DFT results

Crystal & Symmetry & Case & Method & Result \\
\hline
ZnInGaO4 & R3m, no. 160 & - & r²SCAN & heat of formation -1.88 eV atom⁻¹ \\
C6H5IN2O2 & P-1, no. 2 & - & r²SCAN+rVV10 & C11 21.0 GPa; C12 9.8 GPa; C13 11.6 GPa; C22 18.3 GPa; C23 20.0 GPa; C33 52.0 GPa \\
η2-CuAl & C2/m & - & r²SCAN & phonon energy ħω below which 50% of the resistivity ρ(77 K) arises 17 meV \\
Ba2MgP2 & Ibam, no. 72 & - & r²SCAN+rVV10 & C11 62.3 GPa; C12 39.7 GPa; C13 29.8 GPa; C22 85.0 GPa; C23 18.7 GPa; C33 83.9 GPa \\
Ti4Ge2CO & P-3m1, no. 164 & - & r²SCAN & plasma energy 3.87 eV; rms electron group velocity at E_F 3.94 ×10⁵ m/s; electrical resistivity times electron MFP 15.0 ×10⁻¹⁶ Ω m²; lowest Drude plasma frequency 2.75 eV; maximum Drude plasma frequency 4.33 eV; product of resistivity and electron mean free path along the most favourable axis 12.2 ×10⁻¹⁶ Ω m² \\
V5Ru6Zn (010) & Cmmm, no. 65 & 12.6 Å slab & r²SCAN & average nearest-neighbor distance 2.513 Å; slab thickness d between the centres of the outermost atoms 10.79 Å; minimum interatomic distance 2.402 Å \\
CaHfZrIr2 & I-4m2, no. 119 & - & r²SCAN & 5d-projected electron count per Hf site in the occupied bands 3.0; Hf 5d-band center vs. E_F (occupied states) -2.45 eV; 4d-projected electron count per Zr site in the occupied bands 3.1; Zr 4d-band center vs. E_F (occupied states) -2.50 eV; 5d-projected electron count per Ir site in the occupied bands 8.1; Ir 5d-band center vs. E_F (occupied states) -3.03 eV \\
ZrIn2 & I41/amd & - & r²SCAN & DOS(E_F) 0.32 per eV per atom \\